DFT results

Crystal, Symmetry, Method, Hull distance [meV atom⁻¹], Cohesive energy [eV atom⁻¹], N(E_F) [per eV per atom], Unrenormalized Sommerfeld coefficient γ_0 [mJ/(mol K²)], Volumetric mass density [g/cc], ΔH_f (incl. SOC) [eV atom⁻¹]
Sr₃Mg₂Sn₄, "C2/m, no. 12", DFT-r2SCAN, 18, 3.06, 0.21, 4.50, 4.72, -0.630